DFT results

FeV3 (space group Pm-3n, no. 223); WC; electronic DOS in a window of about ±0.2 eV centered on the Fermi energy: 0.790 states/eV per atom
InSn2, (001) film, about 7 Å thick, with Sb for the outermost Sn; sX-LDA (remark: doubtful); electronic DOS in a window of about ±0.2 eV centered on the Fermi energy: 0.564 states/eV per atom
Ti4SnSiC2 (space group P-6m2), +1% uniaxial strain along [11-20], other dimensions held; v2-sregTM; electronic DOS in a window of about ±0.2 eV centered on the Fermi energy: 0.411 states/eV per atom
Zn4Ca5Ge, (110)-cut slab, about 10 Å thick, orientation given in the ordered crystal's axes, with strontium in place of the outermost calcium; DFT-HSE06; electronic DOS in a window of about ±0.2 eV centered on the Fermi energy: 0.601 states/eV per atom
AuAl (space group P21/m); r2SCAN+SOC; electronic DOS in a window of about ±0.2 eV centered on the Fermi energy: 0.216 states/eV per atom
Ti3Nb3Ge2Si (space group P-62m); DFT-r2SCAN; electronic DOS in a window of about ±0.2 eV centered on the Fermi energy: 0.726 states/eV per atom
SnCdPbSe3 (space group P3m1, no. 156), constrained to the PbCdSnS3 lattice; DFT-PBEsol; electronic DOS in a window of about ±0.2 eV centered on the Fermi energy: 0.034 states/eV per atom
Ru8W (space group I4/mmm, no. 139); DFT-PBEsol; electronic DOS in a window of about ±0.2 eV centered on the Fermi energy: 1.086 states/eV per atom; G_VRH: 181.3 GPa; isotropic Young's modulus in the Voigt–Reuss–Hill (VRH) scheme: 461.7 GPa; elastic stiffness constant C11: 624.1 GPa; elastic stiffness constant C12: 133.1 GPa; elastic stiffness constant C13: 259.7 GPa
Mn2WGe (space group P4/mmm, no. 123), biaxially strained by +2.25% in the (001) plane; WC; electronic DOS in a window of about ±0.2 eV centered on the Fermi energy: 0.512 states/eV per atom; mean magnitude of the group velocity on the Fermi surface: 3.143 10⁵ m/s; E_strained − E_unstrained: 17.55 meV atom⁻¹; mean biaxial stress (tension positive): 9.227 GPa
AlAuTi (space group P63/mmc, no. 194), biaxially strained by -0.75% in the (10-10) plane; DFT-r2SCAN; electronic DOS in a window of about ±0.2 eV centered on the Fermi energy: 0.850 states/eV per atom; E_strained − E_unstrained: 1.311 meV atom⁻¹; mean biaxial stress (tension positive): -1.842 GPa
MnFe2Si (space group Fm-3m); LDA+SOC; electronic DOS in a window of about ±0.2 eV centered on the Fermi energy: 1.040 states/eV per atom; highest spin magnetic moment among all atomic sites: 2.353 μ_B; maximum absolute local orbital moment: 0.014 μ_B
Pd5SrGe2 (space group Immm, no. 71), pressure: 12 GPa; rSCAN; electronic DOS in a window of about ±0.2 eV centered on the Fermi energy: 0.360 states/eV per atom